Q: What does r²SCAN give for HfIrAl (space group P-62m)?
A: The η of the EFG at Hf is 0.13, the aluminum electric field gradient (Vzz) is 0.90 ×10²¹ V/m² and the η of the EFG at Al is 0.65.